{"formula": "KEu2F8", "sg": "C2/m", "xc": "r²SCAN", "total spin moment per formula unit [μB]": 11.0}
{"formula": "MnNi3", "sg": "Pmmn", "xc": "r²SCAN", "total spin moment per formula unit [μB]": 5.45}
{"formula": "ScNi5", "sg": "P6/mmm", "xc": "r²SCAN", "total spin moment per formula unit [μB]": 1.90}
{"formula": "CrMoFe8Rh2", "sg": "P-4m2", "xc": "r²SCAN", "remark": "doubtful; another spin order may be lower", "total spin moment per formula unit [μB]": 24.37}
{"formula": "V2FeCo", "sg": "P4/mmm", "xc": "r²SCAN", "total spin moment per formula unit [μB]": 1.2}
{"formula": "HgCd4Te5", "sg": "I-4", "xc": "r²SCAN", "total spin moment per formula unit [μB]": 0.00}
{"formula": "MnBi2Se4", "sg": "C2/m", "xc": "GGA-PBEsol", "remark": "other calculations of this phase find no net moment", "total spin moment per formula unit [μB]": 5.00}
{"formula": "NaAg2TaS4", "sg": "I-42m", "xc": "r²SCAN+rVV10", "total spin moment per formula unit [μB]": 0.00}